Simulation summary

compound, space group, case, functional, remark, substitution energy [eV]
Mg6Rh2Pd, P-3m1, "Zn substituting for Mg (next to 3 Mg, 1 Pd and 3 Rh), 1 in 24", PBEsol, -, -0.17
SC16 AsGa, -, "Ge substituting for As, sublattice concentration 1/16", GAM, doubtful: it includes the strain energy of another functional's geometry, 1.01
monoclinic AgGaSTe, "Cc, #9", "In substituting for Ga, sublattice concentration 1/8", r²SCAN+SOC, doubtful: it includes the strain energy of another functional's geometry, 0.05
rhombohedral Ba2LaO6Ta, "R-3, #148", "Pt substituting for Ta, sublattice concentration 1/4", r²SCAN+D3(BJ)-ATM, -, 9.70
Ba2CuO3, Immm, "La substituting for Ba, 1 in 10", r2SCAN, "doubtful: a missing or small moment may come from starting with too little spin, or none", -1.95
Si5CGe4, P1, "As substituting for Ge (site 4 of 4), 1 in 12", r2SCAN, -, 0.50
triclinic C6Hf3NbTa2, "P-1, #2", "B substituting for C (next to 3 Hf, 2 Nb and 1 Ta), sublattice concentration 1/12", PET-OMat-S (machine-learned potential), -, 0.44
In2Al3As3Sb2, Imm2, "Te substituting for Sb (next to 4 Al), 1 in 10", r²SCAN+SOC, doubtful: it includes the strain energy of another functional's geometry, 0.34
MnIn2GeO6, R3, "Cu substituting for Mn, 1 in 4", r2SCAN, "doubtful: the run may have ended in a false, metastable or unconverged electronic or spin state", 3.06
tetragonal Au6GeMg, "P4/mmm, #123", "Sn substituting for Ge, sublattice concentration 1/4", PBEsol, -, -0.49
hexagonal AgEuP, "P63/mmc, #194", "Sb substituting for P, sublattice concentration 1/8", PBEsol, -, 0.55
Zr3NiO, Cmcm, "Ge substituting for Ni, 1 in 6", PBEsol, -, -0.49
trigonal I2Mg, "P3m1, #156", "Te substituting for I (site 3 of 6), sublattice concentration 1/24", LDA, doubtful: it includes the strain energy of another functional's geometry, 2.51
monoclinic Al2Ca3Si2, "C2/m, #12", "In substituting for Al, sublattice concentration 1/10", r2SCAN, -, 0.05
rhombohedral K8Na3Tl13, "R-3m, #166", "Cs substituting for K (12-fold site), sublattice concentration 1/8", r2SCAN, -, 0.24
Nb, -, "substitutional Mn atom, sublattice concentration 1/54", r²SCAN+rVV10, doubtful, 0.34
Sc4CNSe2, P2/m, "V substituting for Sc (next to 2 C and 1 N), 1 in 16", PET-OMat-S (machine-learned potential), -, 1.91
rock-salt ScSe, -, "Bi substituting for Sc, sublattice concentration 1/16", optB88-vdW, doubtful: it includes the strain energy of another functional's geometry, 5.27
In2S3, R-3c, "Ir substituting for In, 1 in 12", vdW-DF2, doubtful: it includes the strain energy of another functional's geometry, 0.79
SiO2, P1, "Br substituting for O (site 3 of 8), 1 in 32", HSE06, doubtful: it includes the strain energy of another functional's geometry, 5.58
monoclinic Al5As3InN3, "Cm, #8", "P substituting for As (site 2 of 3), sublattice concentration 1/9", r²SCAN+D3(BJ)-ATM+SOC, doubtful: it includes the strain energy of another functional's geometry, -0.47
tetragonal CuPdPtSn, "I-4m2, #119", "Mn substituting for Pt, sublattice concentration 1/8", r2SCAN, -, 0.75
tetragonal Ag3Ba2PdSb4, "P-4m2, #115", "Cd substituting for Ag (4-fold site), sublattice concentration 1/12", r²SCAN+SOC, doubtful: it includes the strain energy of another functional's geometry, -0.14
cubic Al16Rh7Ti6, "Fm-3m, #225", "Pt substituting for Rh (site 1 of 2), sublattice concentration 1/7", MACE-MPA-0 (machine-learned potential), -, -0.52